{"formula": "4H-SiC", "case": "Si vacancy complexed with B at the C position (V_Si–B_C)", "xc": "HSE", "remark": "B_C–v_Si(0) can rearrange into a lower defect; B_C–v_Si can rearrange into a lower defect; v_Si can rearrange into a lower defect", "binding energy (positive if they attract) (between neutral defects) [eV]": 1.91}
{"formula": "ordered Hf₀.₅Zr₀.₅O₂", "sg": "Pc, #7", "case": "H interstitial complexed with Ta at the Hf position (Hᵢ–Ta_Hf), atomically ordered alloy", "xc": "PBE0", "remark": "some electrons of Ta_Hf–H_i(-3) may be the host's own", "binding energy (positive if they attract) (Ta_Hf(-2) + H_i(-1) → Ta_Hf–H_i(-3)) [eV]": 0.51}
{"formula": "α-quartz SiO₂", "sg": "P3₂21, #154", "case": "Zr at the Si position complexed with C at the Si position (Zr_Si–C_Si)", "xc": "HSE", "remark": "C_Si–Zr_Si(-2) has rearranged away from the named sites; the host may rearrange around C_Si–Zr_Si(-2); some electrons of C_Si(-2) may be the host's own; the host may rearrange around C_Si(-2)", "binding energy (positive if they attract) (C_Si(-2) + Zr_Si(0) → C_Si–Zr_Si(-2)) [eV]": 2.70}
{"formula": "monoclinic ZrO2", "sg": "P21/c", "case": "Ga on Zr's site next to Hf on Zr's site", "xc": "PBE0", "remark": "the host may rearrange around Ga_Zr–Hf_Zr(+2); the host may rearrange around Ga_Zr(+2)", "binding energy (positive if they attract) (Ga_Zr(+2) + Hf_Zr(0) → Ga_Zr–Hf_Zr(+2)) [eV]": 0.00}
{"formula": "h-BN", "sg": "P63/mmc", "case": "vacancy of N next to interstitial H", "xc": "HSE", "binding energy (positive if they attract) (Fermi level at the valence band's top) [eV]": -0.04, "binding energy (positive if they attract) (Fermi level at mid-gap) [eV]": 2.80, "binding energy (positive if they attract) (Fermi level at the conduction band's bottom) [eV]": 0.51, "binding energy (positive if they attract) (between neutral defects) [eV]": 4.22}
{"formula": "beta-Si3N4", "sg": "P63/m", "case": "B on Si's site next to Hf on Si's site", "xc": "PBE0", "remark": "some electrons of B_Si–Hf_Si(-2) may be the host's own", "binding energy (positive if they attract) (B_Si(-1) + Hf_Si(-1) → B_Si–Hf_Si(-2)) [eV]": -0.05}
{"formula": "β-Ga₂O₃", "case": "Ga self-interstitial complexed with Zn at the Ga position (Gaᵢ–Zn_Ga)", "xc": "HSE", "binding energy (positive if they attract) (Zn_Ga(-1) + Ga_i(+3) → Zn_Ga–Ga_i(+2)) [eV]": 2.23}
{"formula": "corundum (Al₂O₃)", "case": "Zr at the Al position complexed with Mg at the Al position (Zr_Al–Mg_Al)", "xc": "HSE", "binding energy (positive if they attract) (Fermi level at the valence band's top) [eV]": -0.03, "binding energy (positive if they attract) (Fermi level at mid-gap) [eV]": 0.57, "binding energy (positive if they attract) (Fermi level at the conduction band's bottom) [eV]": -0.41, "binding energy (positive if they attract) (between neutral defects) [eV]": 6.02}
{"formula": "HfSiO₄", "sg": "I4₁/amd, #141", "case": "Hf vacancy complexed with Ti at the Hf position (V_Hf–Ti_Hf)", "xc": "r²SCAN", "binding energy (positive if they attract) (Ti_Hf(0) + v_Hf(0) → Ti_Hf–v_Hf(0)) [eV]": 0.62, "binding energy (positive if they attract) (Ti_Hf(0) + v_Hf(-2) → Ti_Hf–v_Hf(-2)) [eV]": 0.56}
{"formula": "wurtzite GaN", "sg": "P6₃mc, #186", "case": "Si at the Ga position complexed with As at the N position (Si_Ga–As_N)", "xc": "HSE", "binding energy (positive if they attract) (As_N(0) + Si_Ga(+1) → As_N–Si_Ga(+1)) [eV]": -0.06}
{"formula": "InGaZnO₄", "sg": "P2/m, #10", "case": "In vacancy complexed with Al at the Ga position (V_In–Al_Ga), atomically ordered alloy", "xc": "HSE", "remark": "the host may rearrange around Al_Ga–v_In(0); Al_Ga–v_In can rearrange into a lower defect; the host may rearrange around v_In(0)", "binding energy (positive if they attract) (Fermi level at the valence band's top) [eV]": 0.05, "binding energy (positive if they attract) (between neutral defects) [eV]": 0.05}
{"formula": "diamond cubic Si", "case": "C interstitial complexed with a substitutional Te dopant (Cᵢ–Te_Si)", "xc": "HSE", "remark": "the host may rearrange around Te_Si–C_i(+1)", "binding energy (positive if they attract) (Te_Si(+1) + C_i(0) → Te_Si–C_i(+1)) [eV]": 1.24}